When La3Rh4Si2 (space group C2/m) is calculated with r2SCAN, the real part of the dielectric function at 633 nm is 1.5 and the absorptive part ε_2 of the complex permittivity for 633 nm light is 21.
We ran r2SCAN+rVV10 on Cs2NaAs (cesium sodium arsenide) (space group P63/mmc) and found that its E_f is -0.5 eV/atom.
We ran r2SCAN+rVV10 on La6As2P3Te (space group C2/m) and found that its reflectance at 450 nm is 32 %, its reflectance at 550 nm is 31 %, its reflectance at 633 nm is 33 % and its reflectance at 650 nm is 33 %.
We ran LDA on MgPtZn (space group Amm2) and found that its density of electronic states g(E) within roughly 0.2 eV on either side of the Fermi level is 0.284 states/eV per atom.
When Zn3CrN4 (space group Pmn21) (at 300 K) is calculated with r2SCAN, the cutoff frequency for 50% of the phonon heat transport in 100 nm grains is 85 1/cm and the cutoff frequency for 90% of the phonon heat transport in 100 nm grains is 180 1/cm.
We ran r2SCAN on Pd3AuSb (palladium gold antimonide) (space group C2/c) and found that its real part of the dielectric function at 633 nm is -6.2 and its absorptive part ε_2 of the complex permittivity for 633 nm light is 17.
When SrNiF6 (strontium nickel fluoride) (space group R-3) is calculated with r2SCAN+U, the modulus of the nickel nuclear quadrupole coupling e²Qq/h is 1.04 MHz, the highest NQR transition frequency for Ni is 0.519 MHz, the F-site V_zz is 21.6 ×10²¹ V/m² and the EFG asymmetry parameter η at the F site is 0.10.
We ran r2SCAN on Ba2Zn3Al4Si (space group P-4m2) and found that its Ba-site V_zz is -4.10 ×10²¹ V/m², its EFG asymmetry parameter η at the Ba site is 0.45, its modulus of the barium nuclear quadrupole coupling e²Qq/h is 23.4 MHz, its highest NQR transition frequency for Ba is 12.1 MHz, its Si-site V_zz is -3.08 ×10²¹ V/m² and its EFG asymmetry parameter η at the Si site is 0.00.
When La2InF2 (space group I4/mmm) is calculated with r2SCAN, the E_f is -2.7 eV/atom.
When RuIr5B4 (ruthenium iridium boride) (space group C2/m) is calculated with r2SCAN, the shear modulus is 116 GPa, the modulus of elasticity is 310 GPa, the Poisson's ratio is 0.34, the crystallographic density D_x is 15.8 g/cc, the hydrostatic bulk modulus is 313 GPa and the elastic anisotropy index Aᵁ is 3.6.
We ran r2SCAN on the Fe-Ru-Al compound Fe5RuAl6 (space group P2/m) and found that its Ru-site V_zz is -1.50 ×10²¹ V/m², its EFG asymmetry parameter η at the Ru site is 0.47, its modulus of the ruthenium nuclear quadrupole coupling e²Qq/h is 16.7 MHz and its highest NQR transition frequency for Ru is 4.81 MHz.
We ran r2SCAN on Tb2AuAl6Si4 (space group R-3m) and found that its average QTAIM atomic volume of Tb is 18.1 Å^3, its average QTAIM atomic volume of Au is 38.6 Å^3, its average QTAIM atomic volume of Al is 7.9 Å^3 and its average QTAIM atomic volume of Si is 33.3 Å^3.
When the Mg-Pd-Ag-Au compound Mg4PdAg2Au (space group R-3m) is calculated with r2SCAN, the L* (CIELAB colour) is 88, the a* is -1, the b* (CIELAB color) is -3 and the CIE 1976 a,b chroma is 3.
When RbPbClF2 (space group Cmcm) is calculated with r2SCAN shifted to the HSE06 gap+SOC, the RI (long-wavelength limit) is 1.74, the electronic contribution to the dielectric constant is 3.03, the RI at 589 nm is 1.78, the long-wavelength refractive-index anisotropy is 0.028, the birefringence at a wavelength of 589 nm is 0.031 and the ν_d is 29.
We ran r2SCAN+rVV10 on C17H16O2S (space group P-1) and found that its m*_DOS (electrons) is 8.5 m_e, its CB effective density of states at 300 K is 6.2e+20 per cm³, its energy separation to the next conduction band is 0.00 eV, its effective hole mass is 26 m_e, its DOS effective mass m*_DOS (holes) is 11 m_e and its valence band effective density of states N_v at 300 K is 9.4e+20 per cm³.
When a random alloy of Be0.967V0.033Te (space group F-43m) is calculated with r2SCAN, the mean atomic volume is 23 Å³ per atom.
When Ca3GeN3 (space group R-3) (for T = 600 K) is calculated with r2SCAN, the third-order anharmonic force in classically sampled thermal configurations as a percent of the harmonic force is 23, the 4ph percentage of the scattering rate of heat-carrying modes is 8 and the coherences' conductivity κ_C as a percentage of total lattice thermal conductivity is 15.
We ran r2SCAN+U on Ba4NiO6 (barium nickel oxide) (space group R-3c) and found that its m*_DOS (electrons) is 12 m_e, its CB effective density of states at 300 K is 9.9e+20 per cm³, its energy separation to the next conduction band is 0.00 eV, its effective hole mass is 1.7 m_e, its DOS effective mass m*_DOS (holes) is 2.1 m_e and its valence band effective density of states N_v at 300 K is 7.7e+19 per cm³.
We ran rVV10 on TiHfPtSe6 (space group P312) (remark: without LO-TO splitting) and found that its maximum zone-center phonon frequency (no LO-TO splitting) is 227 1/cm.
When AlGaAs2 with an amorphous Al2Hf2O7 overlayer is calculated with r2SCAN (remark: a learned potential made the glass; this method failed its lab check), the insulator mass density ρ is 6.537 g/cc and the ion-clamped dielectric constant of the insulator is 3.517.
We ran r2SCAN on the Nb-Co-Ga-Bi compound Nb2Co2GaBi (space group I-42d) (for T = 600 K) and found that its third-order anharmonic force in classically sampled thermal configurations as a percent of the harmonic force is 17, its 4ph percentage of the scattering rate of heat-carrying modes is 5 and its coherences' conductivity κ_C as a percentage of total lattice thermal conductivity is 5.
When PtSBr2 (space group P21/m) (under biaxial strain of +1% in the (100) plane) is calculated with rVV10, the softest optical mode frequency at q = 0 (negative if unstable) is 36.99 1/cm.
When Sc4S3 (space group Cmmm) is calculated with r2SCAN, the superconducting gap Δ is 0.022 meV, the London penetration depth λ_L is 79 nm, the coherence length is 2500 nm, the Sommerfeld constant γ including the electron-phonon factor (1 + λ) is 11 mJ/(K² mol of formula units), the DOS at E_F summed over both spin channels is 0.50 per eV per atom and the ω_p is 2.9 eV.
We ran r2SCAN+D3(BJ) on Nb3TeI7 (space group P3m1) (-1.6% uniaxial strain along [11-20]) and found that its energy relative to the unstrained structure is 2.295 meV per atom and its uniaxial stress (tension positive) is -1.392 GPa.
We ran rev-vdW-DF2 on ordered Ac2Si0.5Ge0.5I2 (space group P2/m) and found that its mean atomic volume is 41 Å³ per atom.
When a calcium dopant on an aluminum site paired with a germanium dopant on an aluminum site (Ca_Al–Ge_Al) in aluminum nitride (AlN) is calculated with HSE06, the pairing energy for (Ca_Al–Ge_Al)^2+ from Ca_Al^1+ + Ge_Al^1+ (energy released on pairing) is -0.14 eV, the pairing energy for (Ca_Al–Ge_Al)^1+ from Ca_Al^0 + Ge_Al^1+ (energy released on pairing) is 0.22 eV, the pairing energy for (Ca_Al–Ge_Al)^0 from Ca_Al^1- + Ge_Al^1+ (energy released on pairing) is 0.59 eV and the pairing energy for (Ca_Al–Ge_Al)^2- from Ca_Al^1- + Ge_Al^1- (energy released on pairing) is -0.15 eV.
We ran r2SCAN on quadruple perovskite PrCu3Fe4O12 and found that its Neel point ignoring 4f magnetism is 572 K, its mean-field ordering temperature excluding 4f moments is 797 K, its Curie–Weiss temperature excluding 4f moments is -829 K, its energy span of the magnon dispersion is 94 meV and its spin-wave velocity along the fastest direction is 30 km/s.
We ran r2SCAN+rVV10 on P6/mmm TaB2(0001) on P-3m1 Ta2C(0001) and found that its ideal work of separation is 6.75 J/m^2, its shortest interatomic distance across the interface is 3.01 angstrom and its work function of TaB2 minus that of Ta2C is -0.15 eV.
We ran r2SCAN on CsSmO2 (space group P63/mmc) (at 300 K) and found that its cutoff frequency for 50% of the phonon heat transport in 100 nm grains is 81 1/cm and its cutoff frequency for 90% of the phonon heat transport in 100 nm grains is 162 1/cm.
We ran r2SCAN on Nb4CoGa (space group P4/mcc) and found that its modulus of the cobalt nuclear quadrupole coupling e²Qq/h is 31.2 MHz, its highest NQR transition frequency for Co is 6.68 MHz, its Ga-site V_zz is 5.08 ×10²¹ V/m², its EFG asymmetry parameter η at the Ga site is 0.00, its modulus of the gallium nuclear quadrupole coupling e²Qq/h is 21.0 MHz and its highest NQR transition frequency for Ga is 10.5 MHz.
We ran r2SCAN+rVV10 on TlYGa2I6 (thallium yttrium gallium iodide) (space group R3) and found that its calculated energy gap is 2.1 eV.
We ran r2SCAN+rVV10 shifted to the HSE06 gap on ZrI4 (space group C2/c) and found that its calculated onset energy in excess of the band gap E_g is 0.13 eV, its photon energy hν at the 10 per micron onset of direct absorption is 2.88 eV, its linear absorption coefficient (direct transitions, 589 nm) is 0.00 per μm and its ideal PCE at 0.5 μm absorber thickness (direct transitions only) is 8.9 %.